First-principles data

Q: What does r²SCAN+rVV10 give for AgHgSbSe2 (P21/m, #11)?
A: The cell volume V (Z = 2) is 284.2 Å³.

Task: estimate the PET-OMat-S (machine-learned potential) result for Pd15AgSn4 (P4/mmm, #123).
Answer: cell volume V 327.3 Å³ and number of atoms in the cell 20

Task: estimate the Vashishta (force field) result for WZ indium monophosphide.
Answer: cell volume V (Z = 2) 103.4 Å³

Q: What does PET-OMAD-S (machine-learned potential) give for GeTiO4 (Cmmm, #65)?
A: The cell volume V is 118.7 Å³, the number of formula units Z is 2 and the volume per atom is 9.893 Å³.

Q: What does DFT-LDA give for CoNiGeSi (Pmn21, #31)?
A: The cell volume V is 95.04 Å³, the number of formula units Z is 2 and the volume per atom is 11.88 Å³.

Task: estimate the r²SCAN result for Mg2Hg3Zn3S8 (P3m1, #156).
Answer: cell volume V 362.9 Å³, number of atoms in the cell 16 and volume per atom 22.68 Å³

Task: estimate the MS1 result for FeSn4 (P4/mcc, #124).
Answer: cell volume V (Z = 2) 221.0 Å³ and volume per atom 22.10 Å³

Q: What does r²SCAN give for Pd4Pt5Ge4 (I4/m, #87)?
A: The cell volume V is 393.4 Å³ and the number of atoms in the cell is 26.